Simulation summary

orthorhombic La2Si6Zn3 in Cmcm, orthorhombic | r²SCAN | plasma frequency 2.35 eV | Fermi-surface rms average of vF 4.01 ×10⁵ m/s | resistivity–mean free path product (ρλ) 39.9 ×10⁻¹⁶ Ω m² | ωp,min 1.61 eV | largest intraband plasma frequency 2.67 eV | product of bulk resistivity and mean free path (ρ0λ) along the optimal axis 32.2 ×10⁻¹⁶ Ω m²